First-principles data

formula, space group, method, result
Na2Mg(SO3)2·2H2O, P-1, r²SCAN+rVV10, hole effective mass at 14° from [111] 16 m_0; hole effective mass at 18° from [1−1−1] 26 m_0
AlAgRb2H6, I4/mmm, r²SCAN, mh (∥ ab) 0.42 m_0; effective hole mass along the crystallographic c axis 0.71 m_0
Y6RuCl10, P-1, r²SCAN+rVV10, hole effective mass at 9° from [10−1] 7.0 m_0; hole effective mass at 12° from [1−11] 8.4 m_0
KB5O6(OH)4·2H2O, Aea2, r²SCAN+rVV10, hole effective mass along [100] 7.6 m_0; hole effective mass along the b axis 14 m_0; effective hole mass along the crystallographic c axis 14 m_0
YScN2, R-3m, r²SCAN, mh (∥ ab) 0.53 m_0; effective hole mass along the crystallographic c axis 0.51 m_0
BaAs2F12, P1, r²SCAN+rVV10, hole effective mass at 10° from the normal to the ab plane 18 m_0
MnTl2LiBr5, Cmc21, r²SCAN+U+rVV10, hole effective mass along [100] 0.68 m_0; effective hole mass along the crystallographic c axis 0.83 m_0; hole effective mass along the b axis 5.5 m_0
CaFrPS4, P21/m, r²SCAN+rVV10, hole effective mass along the b axis 0.70 m_0; hole effective mass along [100] 3.3 m_0; hole effective mass perpendicular to the ab plane 34 m_0